aluminium arsenate (space group I4$_{1}$/amd, no. 141) by MS0 → formation energy per atom -1.92 eV/atom; vs observed: AlAsO4 (P3121): formation enthalpy = -1431.1 kJ/mol (298.15 K)
Ta$_{4}$RuCo$_{7}$ (space group P2/m, no. 10) by GAM (remark: doubtful: it includes the strain energy of another functional's geometry) → formation energy per atom -0.04 eV/atom
GaNb$_{3}$O$_{9}$ (space group C2/c, no. 15) by r²SCAN → formation energy per atom -2.58 eV/atom
CmCoAl (space group Imma, no. 74) by r²SCAN → formation energy per atom -0.28 eV/atom
Y$_{6}$As$_{5}$F (space group C2/m, no. 12) by r²SCAN → formation energy per atom -1.92 eV/atom
Ti$_{3}$AuGa$_{2}$ (space group P4/mmm, no. 123) by r²SCAN → formation energy per atom -0.50 eV/atom
BiTaO4 (space group Cmc21) by LDA (remark: doubtful: it includes the strain energy of another functional's geometry) → formation energy per atom -2.59 eV/atom
In$_{2}$Ga$_{3}$N$_{3}$Bi$_{2}$ (space group R3m, no. 160) by GGA-PBEsol → formation energy per atom -0.08 eV/atom